Pd<sub>2</sub>Cd<sub>3</sub> intermetallic (space group P-3m1)
functional: WC
unit cell volume (5 atoms): 95.87 Å³